{"compound": "PdGa2", "space_group": "No. 140", "method": "r2SCAN+SOC", "volume of the unit cell [Å³]": 196.2, "number of formula units Z": 4}
{"compound": "Pd5Sn", "space_group": "C2", "method": "mBEEF", "volume of the unit cell (Z = 2) [Å³]": 184.9, "volume per atom [Å³]": 15.40}
{"compound": "Ti4ZnInN2", "space_group": "P-6m2", "method": "r2SCAN", "volume of the unit cell [Å³]": 109.2, "number of formula units Z": 1}
{"compound": "BaSrHfPtO6", "space_group": "No. 8", "method": "r2SCAN", "volume of the unit cell [Å³]": 267.7, "number of atoms in the cell": 20}
{"compound": "α-tungstia", "space_group": "No. 129", "method": "SevenNet-0 (machine-learned potential)", "volume of the unit cell (8 atoms) [Å³]": 115.6}
{"compound": "Na3LaO3", "space_group": "No. 221", "method": "r2SCAN", "volume of the unit cell [Å³]": 114.9, "number of atoms in the cell": 7}
{"compound": "Mg4GeSe5", "space_group": "No. 87", "method": "r2SCAN", "volume of the unit cell [Å³]": 419.0, "number of atoms in the cell": 20}
{"compound": "Li4SrAs2", "space_group": "No. 166", "method": "LDA", "volume of the unit cell (hexagonal axes, 21 atoms) [Å³]": 379.4}